Computed values

Q: What does MACE-MPA-0 (machine-learned potential) give for HfVMn [Imma, #74]?
A: The volume of the conventional unit cell (12 atoms) is 182.5 Å³ and the volume per atom is 15.21 Å³.